Simulation summary

Formula	Space group	Method	Result
In3Al4As4Bi3	R3m	r2SCAN	unit cell volume (hexagonal axes, Z = 3) 1222 Å³
Fe-Co-Al compound Fe2Co2Al	R-3m	PET-OMat-S (machine-learned potential)	unit cell volume (hexagonal axes, Z = 3) 174.6 Å³; volume per atom 11.64 Å³